DFT results

Within r2SCAN with HSE06 band edges, S on F's site in Sr3B6O11F2 (P21) (site 2a at 0.37 0.92 0.39) is found to have an Ec − ε(3+/2+) of 6.68 eV, an ε(2+/+) − Ev of 0.91 eV, an Ec − ε(2+/+) of 6.33 eV, an ε(+/0) − Ev of 2.33 eV and a donor ionization energy (+/0) of 4.91 eV.
Within r2SCAN with HSE06 band edges, a Zr monovacancy in O6Si2Zr (C2/c) (remark: further charges may be stable) is found to have an Ec − ε(2+/+) of 6.08 eV, a donor ionization energy (+/0) of 5.29 eV, an acceptor ionization energy (0/-) of 2.34 eV and an Ec − ε(0/-) of 4.45 eV.
Within r2SCAN with HSE06 band edges, a native O interstitial in alpha-BaHfO8P2 (remark: further charges may be stable) is found to have an Ec − ε(2+/+) of 6.75 eV, an ε(+/0) − Ev of 1.72 eV, a donor ionization energy (+/0) of 5.10 eV, an ε(0/2-) − Ev of 3.47 eV and an Ec − ε(0/2-) of 3.35 eV.
Interstitial Zr in Sr6ZrO8 (Fm-3m) was studied in r2SCAN with HSE06 band edges, where its Ec − ε(4+/3+) equals 1.88 eV, its ε(2+/0) − Ev equals 4.45 eV and its Ec − ε(2+/0) equals 0.85 eV.
Within r2SCAN with HSE06 band edges, N on O's site in Ba3Al(BO3)3 (R-3) (site 18f at 0.03 0.89 0.13) is found to have a donor ionization energy (+/0) of 5.79 eV, an acceptor ionization energy (0/-) of 2.71 eV and an Ec − ε(0/-) of 3.63 eV.
Within r2SCAN with HSE06 band edges, a N-for-O substitution in Ba3NaO6Ta (R-3c) (remark: further charges may be stable) is found to have an Ec − ε(3+/2+) of 4.50 eV.
Mn on W's site in SrWON2 (P1) (site 1a at 0.1 0.16 0.61) was studied in r2SCAN with HSE06 band edges (remark: further charges may be stable), where its Ec − ε(+/-) equals 1.00 eV, its ε(-/2-) − Ev equals 0.63 eV and its Ec − ε(-/2-) equals 0.78 eV.
Se on P's site in zinc-blende InP (F-43m) was studied in DD-RSH-CAM (remark: further charges may be stable), where its donor ionization energy (+/0) equals 0.00 eV. Measurements on InP (F-43m) find a defect level below the conduction band of 7 meV (for Se, donor).
F on O's site in Ba2InGaO5 (Imma) (site 8g at 0.25 0.01 0.25) was studied in r2SCAN with HSE06 band edges (remark: further charges may be stable), where its donor ionization energy (+/0) equals 0.02 eV.
Mn on Te's site in Ag6W3O8(TeO3)4 (C2/c) (site 8f at 0.08 0.36 0.04) was studied in r2SCAN with HSE06 band edges, where its Ec − ε(0/-) equals 2.15 eV, its ε(-/2-) − Ev equals 2.84 eV and its Ec − ε(-/2-) equals 1.05 eV.
Within DD-RSH-CAM, a H interstitial in sulvanite Cu3S4V is found to have a donor ionization energy (+/0) of 2.52 eV.
Within r2SCAN with HSE06 band edges, a H monovacancy in Ba2HN (R-3m) is found to have a donor ionization energy (+/0) of 0.00 eV.